Simulation summary

- AsBaMn2P [I4mm, no. 107]: r2SCAN heat capacity at constant volume (50 K) 40.0 J/(mol K), heat capacity at constant volume (100 K) 79.5 J/(mol K), heat capacity at constant volume (200 K) 109.0 J/(mol K), heat capacity at constant volume (298 K) 117.0 J/(mol K), heat capacity at constant volume (600 K) 122.5 J/(mol K), heat capacity at constant volume (1000 K) 124.0 J/(mol K)
- MnS2Sc2Se2 [Cm, no. 8]: r2SCAN heat capacity at constant volume (50 K) 40.6 J/(mol K), heat capacity at constant volume (100 K) 101.5 J/(mol K), heat capacity at constant volume (200 K) 148.4 J/(mol K), heat capacity at constant volume (298 K) 161.7 J/(mol K), heat capacity at constant volume (600 K) 171.5 J/(mol K), heat capacity at constant volume (1000 K) 173.6 J/(mol K)
- Ca2N8Si5 [Cc, no. 9]: r2SCAN heat capacity at constant volume (50 K) 18 J/(mol K), heat capacity at constant volume (100 K) 68 J/(mol K), heat capacity at constant volume (200 K) 158 J/(mol K), heat capacity at constant volume (298 K) 224 J/(mol K), heat capacity at constant volume (600 K) 318 J/(mol K), heat capacity at constant volume (1000 K) 351 J/(mol K)
- HO6SrTeV [P2_1/c, no. 14]: r2SCAN heat capacity at constant volume (50 K) 40 J/(mol K), heat capacity at constant volume (100 K) 89 J/(mol K), heat capacity at constant volume (200 K) 146 J/(mol K), heat capacity at constant volume (298 K) 177 J/(mol K), heat capacity at constant volume (600 K) 218 J/(mol K), heat capacity at constant volume (1000 K) 233 J/(mol K)
- Ca6HfS8 [Fm-3m, no. 225]: r2SCAN heat capacity at constant volume (50 K) 64 J/(mol K), heat capacity at constant volume (100 K) 195 J/(mol K), heat capacity at constant volume (200 K) 310 J/(mol K), heat capacity at constant volume (298 K) 344 J/(mol K), heat capacity at constant volume (600 K) 366 J/(mol K), heat capacity at constant volume (1000 K) 370 J/(mol K)
- IrMg2O6Rh [R3, no. 146]: r2SCAN heat capacity at constant volume (50 K) 16 J/(mol K), heat capacity at constant volume (100 K) 60 J/(mol K), heat capacity at constant volume (200 K) 140 J/(mol K), heat capacity at constant volume (298 K) 185 J/(mol K), heat capacity at constant volume (600 K) 230 J/(mol K), heat capacity at constant volume (1000 K) 242 J/(mol K)
- murdochite-type MnNi6O8: r2SCAN+U heat capacity at constant volume (50 K) 22 J/(mol K), heat capacity at constant volume (100 K) 99 J/(mol K), heat capacity at constant volume (200 K) 226 J/(mol K), heat capacity at constant volume (298 K) 290 J/(mol K), heat capacity at constant volume (600 K) 350 J/(mol K), heat capacity at constant volume (1000 K) 364 J/(mol K)
- ordered Sr0.5Ca0.5TiO3 [Pmc2_1, no. 26]: r2SCAN heat capacity at constant volume (50 K) 13.5 J/(mol K), heat capacity at constant volume (100 K) 41.5 J/(mol K), heat capacity at constant volume (200 K) 79.5 J/(mol K), heat capacity at constant volume (298 K) 98.5 J/(mol K), heat capacity at constant volume (600 K) 116.5 J/(mol K), heat capacity at constant volume (1000 K) 121.5 J/(mol K)
- Ba4FeO8Ta [Cmmm, no. 65]: r2SCAN+U heat capacity at constant volume (50 K) 70 J/(mol K), heat capacity at constant volume (100 K) 158 J/(mol K), heat capacity at constant volume (200 K) 255 J/(mol K), heat capacity at constant volume (298 K) 297 J/(mol K), heat capacity at constant volume (600 K) 333 J/(mol K), heat capacity at constant volume (1000 K) 343 J/(mol K)
- Bi2S4Sr3Te2 [R-3m, no. 166]: r2SCAN+rVV10 heat capacity at constant volume (50 K) 109 J/(mol K), heat capacity at constant volume (100 K) 199 J/(mol K), heat capacity at constant volume (200 K) 251 J/(mol K), heat capacity at constant volume (298 K) 263 J/(mol K), heat capacity at constant volume (600 K) 272 J/(mol K), heat capacity at constant volume (1000 K) 274 J/(mol K)
- In3O7P [R3m, no. 160]: r2SCAN heat capacity at constant volume (50 K) 48 J/(mol K), heat capacity at constant volume (100 K) 98 J/(mol K), heat capacity at constant volume (200 K) 160 J/(mol K), heat capacity at constant volume (298 K) 197 J/(mol K), heat capacity at constant volume (600 K) 246 J/(mol K), heat capacity at constant volume (1000 K) 263 J/(mol K)
- szomolnokite (FeSO4·H2O) [C2/c]: r2SCAN+U heat capacity at constant volume (50 K) 22.5 J/(mol K), heat capacity at constant volume (100 K) 56.7 J/(mol K), heat capacity at constant volume (200 K) 100.8 J/(mol K), heat capacity at constant volume (298 K) 129.6 J/(mol K), heat capacity at constant volume (600 K) 174.6 J/(mol K), heat capacity at constant volume (1000 K) 196.2 J/(mol K)
- BaMgMnS3 [Cmcm, no. 63]: r2SCAN heat capacity at constant volume (50 K) 40.8 J/(mol K), heat capacity at constant volume (100 K) 88.2 J/(mol K), heat capacity at constant volume (200 K) 127.2 J/(mol K), heat capacity at constant volume (298 K) 138.6 J/(mol K), heat capacity at constant volume (600 K) 147.0 J/(mol K), heat capacity at constant volume (1000 K) 148.8 J/(mol K)
- BaMnO6Rh [P312, no. 149]: r2SCAN heat capacity at constant volume (50 K) 32.4 J/(mol K), heat capacity at constant volume (100 K) 71.1 J/(mol K), heat capacity at constant volume (200 K) 134.1 J/(mol K), heat capacity at constant volume (298 K) 171.0 J/(mol K), heat capacity at constant volume (600 K) 207.9 J/(mol K), heat capacity at constant volume (1000 K) 218.7 J/(mol K)
- N4Sc3Zr [Cmmm, no. 65]: r2SCAN heat capacity at constant volume (50 K) 7.2 J/(mol K), heat capacity at constant volume (100 K) 42.4 J/(mol K), heat capacity at constant volume (200 K) 113.6 J/(mol K), heat capacity at constant volume (298 K) 150.4 J/(mol K), heat capacity at constant volume (600 K) 185.6 J/(mol K), heat capacity at constant volume (1000 K) 194.4 J/(mol K)
- Ga2LaPd2 [P4/nmm, no. 129]: r2SCAN heat capacity at constant volume (50 K) 56.0 J/(mol K), heat capacity at constant volume (100 K) 95.0 J/(mol K), heat capacity at constant volume (200 K) 115.5 J/(mol K), heat capacity at constant volume (298 K) 120.5 J/(mol K), heat capacity at constant volume (600 K) 123.5 J/(mol K), heat capacity at constant volume (1000 K) 124.5 J/(mol K)
- AuF6Sr [P-1, no. 2]: r2SCAN heat capacity at constant volume (50 K) 44.0 J/(mol K), heat capacity at constant volume (100 K) 95.2 J/(mol K), heat capacity at constant volume (200 K) 148.8 J/(mol K), heat capacity at constant volume (298 K) 171.2 J/(mol K), heat capacity at constant volume (600 K) 191.2 J/(mol K), heat capacity at constant volume (1000 K) 196.8 J/(mol K)
- Fe2ScSi2 [Pbcm, no. 57]: r2SCAN heat capacity at constant volume (50 K) 9.5 J/(mol K), heat capacity at constant volume (100 K) 45.5 J/(mol K), heat capacity at constant volume (200 K) 90.5 J/(mol K), heat capacity at constant volume (298 K) 107.0 J/(mol K), heat capacity at constant volume (600 K) 120.0 J/(mol K), heat capacity at constant volume (1000 K) 123.0 J/(mol K)
- Co2CuO8P2 [P-1, no. 2]: r2SCAN+U heat capacity at constant volume (50 K) 30 J/(mol K), heat capacity at constant volume (100 K) 88 J/(mol K), heat capacity at constant volume (200 K) 169 J/(mol K), heat capacity at constant volume (298 K) 217 J/(mol K), heat capacity at constant volume (600 K) 283 J/(mol K), heat capacity at constant volume (1000 K) 308 J/(mol K)
- CuGeMn2S4 [I-42m, no. 121]: r2SCAN heat capacity at constant volume (50 K) 57.6 J/(mol K), heat capacity at constant volume (100 K) 115.2 J/(mol K), heat capacity at constant volume (200 K) 168.0 J/(mol K), heat capacity at constant volume (298 K) 184.0 J/(mol K), heat capacity at constant volume (600 K) 195.2 J/(mol K), heat capacity at constant volume (1000 K) 198.4 J/(mol K)
- monoclinic CuNb2O6 [P2_1/c, no. 14]: r2SCAN heat capacity at constant volume (50 K) 20.7 J/(mol K), heat capacity at constant volume (100 K) 65.7 J/(mol K), heat capacity at constant volume (200 K) 133.2 J/(mol K), heat capacity at constant volume (298 K) 169.2 J/(mol K), heat capacity at constant volume (600 K) 207.0 J/(mol K), heat capacity at constant volume (1000 K) 217.8 J/(mol K)
- AlCr2 [I4/mmm, no. 139]: r2SCAN heat capacity at constant volume (50 K) 5.4 J/(mol K), heat capacity at constant volume (100 K) 28.5 J/(mol K), heat capacity at constant volume (200 K) 56.1 J/(mol K), heat capacity at constant volume (298 K) 65.4 J/(mol K), heat capacity at constant volume (600 K) 72.3 J/(mol K), heat capacity at constant volume (1000 K) 73.8 J/(mol K)
- Ga4SiO8 [C2/m]: r2SCAN heat capacity at constant volume (50 K) 21 J/(mol K), heat capacity at constant volume (100 K) 77 J/(mol K), heat capacity at constant volume (200 K) 169 J/(mol K), heat capacity at constant volume (298 K) 226 J/(mol K), heat capacity at constant volume (600 K) 291 J/(mol K), heat capacity at constant volume (1000 K) 312 J/(mol K)
- ScNiAl2 [Cmcm]: r2SCAN heat capacity at constant volume (50 K) 11.6 J/(mol K), heat capacity at constant volume (100 K) 44.0 J/(mol K), heat capacity at constant volume (200 K) 78.0 J/(mol K), heat capacity at constant volume (298 K) 88.8 J/(mol K), heat capacity at constant volume (600 K) 96.8 J/(mol K), heat capacity at constant volume (1000 K) 98.8 J/(mol K)
- Sr2Sc2(B2O5)(BO3)2 [P-1]: r2SCAN heat capacity at constant volume (50 K) 49 J/(mol K), heat capacity at constant volume (100 K) 133 J/(mol K), heat capacity at constant volume (200 K) 243 J/(mol K), heat capacity at constant volume (298 K) 308 J/(mol K), heat capacity at constant volume (600 K) 403 J/(mol K), heat capacity at constant volume (1000 K) 443 J/(mol K)
- In3Te4 [R-3m, no. 166]: r2SCAN+rVV10 heat capacity at constant volume (50 K) 101.5 J/(mol K), heat capacity at constant volume (100 K) 148.4 J/(mol K), heat capacity at constant volume (200 K) 167.3 J/(mol K), heat capacity at constant volume (298 K) 171.5 J/(mol K), heat capacity at constant volume (600 K) 173.6 J/(mol K), heat capacity at constant volume (1000 K) 174.3 J/(mol K)
- ordered CdSnSb1.5P0.5 [C2, no. 5]: r2SCAN+rVV10 heat capacity at constant volume (50 K) 43.6 J/(mol K), heat capacity at constant volume (100 K) 72.0 J/(mol K), heat capacity at constant volume (200 K) 90.4 J/(mol K), heat capacity at constant volume (298 K) 95.2 J/(mol K), heat capacity at constant volume (600 K) 98.8 J/(mol K), heat capacity at constant volume (1000 K) 99.2 J/(mol K)
- pyrite-type CdO2: r2SCAN heat capacity at constant volume (50 K) 13.5 J/(mol K), heat capacity at constant volume (100 K) 30.3 J/(mol K), heat capacity at constant volume (200 K) 51.3 J/(mol K), heat capacity at constant volume (298 K) 60.6 J/(mol K), heat capacity at constant volume (600 K) 70.2 J/(mol K), heat capacity at constant volume (1000 K) 72.9 J/(mol K)
- AlCa2MnSe5 [Cmc2_1, no. 36]: r2SCAN heat capacity at constant volume (50 K) 79.2 J/(mol K), heat capacity at constant volume (100 K) 151.2 J/(mol K), heat capacity at constant volume (200 K) 198.9 J/(mol K), heat capacity at constant volume (298 K) 211.5 J/(mol K), heat capacity at constant volume (600 K) 221.4 J/(mol K), heat capacity at constant volume (1000 K) 223.2 J/(mol K)
- beta-BiI [C2/m]: r2SCAN+rVV10 heat capacity at constant volume (50 K) 34.4 J/(mol K), heat capacity at constant volume (100 K) 44.8 J/(mol K), heat capacity at constant volume (200 K) 48.4 J/(mol K), heat capacity at constant volume (298 K) 49.2 J/(mol K), heat capacity at constant volume (600 K) 49.8 J/(mol K), heat capacity at constant volume (1000 K) 49.8 J/(mol K)
- Al2Hf6N [Fm-3m, no. 225]: r2SCAN heat capacity at constant volume (50 K) 76.5 J/(mol K), heat capacity at constant volume (100 K) 141.3 J/(mol K), heat capacity at constant volume (200 K) 189.9 J/(mol K), heat capacity at constant volume (298 K) 206.1 J/(mol K), heat capacity at constant volume (600 K) 219.6 J/(mol K), heat capacity at constant volume (1000 K) 222.3 J/(mol K)
- Bi2ErIO4 [P4/mmm, no. 123]: r2SCAN heat capacity at constant volume (50 K) 56.0 J/(mol K), heat capacity at constant volume (100 K) 99.2 J/(mol K), heat capacity at constant volume (200 K) 148.8 J/(mol K), heat capacity at constant volume (298 K) 172.0 J/(mol K), heat capacity at constant volume (600 K) 191.2 J/(mol K), heat capacity at constant volume (1000 K) 196.8 J/(mol K)